Calculated properties

compound; symmetry; theory; remark; total spin moment per formula unit [μB]
KNa2GaO3; #62; r2SCANh; -; 0.00
1T-tantalum(IV) sulfide; -; r2SCAN+rVV10; -; 0.00
InCr3O4Cl4; Fmm2; rev-vdW-DF2; another spin order may be lower; 9.0
Y3BiO4Br4; #99; r2SCAN; -; 0.00
LiMoF4; C2/m; r2SCAN; -; 0.00
TaNbC2; #194; r2SCAN; -; 0.00
SmO2; C2/m; HSE06; other calculations of this phase find no net moment; 5.00
ScMnGe; #189; r2SCAN; other calculations of this phase find no net moment; 3.53
TiFeCo4; #216; r2SCAN; doubtful; 8.52
Mo3Zn3N; #227; r2SCAN; -; 0.00
Ta3SBr7; #8; r2SCAN+rVV10; -; 0.00
double perovskite Ba2YSbO6; #225; r2SCAN; -; 0.00
MnGe2; #139; MS-B86bl; another spin order may be lower; 1.00
Mn3(CO3)2Br2; #147; PBE; -; 5.00
Ca2YbRuO6; #14; r2SCAN; -; 0.00
La2SbO2; #139; r2SCAN; -; 0.00
Mn3H4As2O8; #147; r2SCAN+U+rVV10; the magnetic order is undecided; 5.00
Ba2CoZnSe6; #225; SOGGA11; another spin order may be lower; 1.27
PdFe4Ni2; #2; HSE06; another spin order may be lower; 14.20
CrSiS3; R-3; PBE0; not the ground state; 3.0
Ni2MnTeO6; #146; r2SCAN; -; 5.0
K2TiO3; Cmcm; HSE06; -; 0.00
CaCuF6; #148; PBEsol; another spin order may be lower; 1.00
KInCr2O8; #148; r2SCAN; -; 0.00